{"compound": "AgRuF6", "space_group": "R-3", "system": "(01-12) surface, ending in F over 2 F", "method": "r2SCAN meta-GGA", "calculated gap at face [eV]": 1.01}
{"compound": "zinc-blende InP", "space_group": "F-43m", "system": "(100) surface, ending in half a plane of In over P", "method": "r2SCAN+rVV10", "calculated gap at face [eV]": 1.06}
{"compound": "(101)-oriented PbCl2-type barium chlorobromide surface", "system": "terminated by Br over Ba", "method": "r2SCAN+rVV10", "calculated gap at face [eV]": 4.46}
{"compound": "(10-14)-oriented NdNaSe2 surface", "space_group": "R-3m, No. 166", "system": "terminated by NdNaSe2 over NdNaSe2", "method": "r2SCAN+rVV10", "remark": "4f levels left out", "calculated gap at face [eV]": 2.08}
{"compound": "Ag2MgSiTe4", "space_group": "I-42m", "system": "(001) surface, ending in half a plane of Ag over 2 Te", "method": "r2SCAN+rVV10", "calculated gap at face [eV]": 0.99}
{"compound": "(001)-oriented Mg2SmH7 surface", "space_group": "P41212, No. 92", "system": "terminated by H over half a layer of H, Mg and SmH3", "method": "r2SCAN meta-GGA", "remark": "4f levels left out", "calculated gap at face [eV]": 2.55}
{"compound": "(101)-oriented InZn2AgTe4 surface", "space_group": "I-42m, No. 121", "system": "terminated by half a layer of Ag over Te", "method": "r2SCAN+rVV10", "calculated gap at face [eV]": 1.08}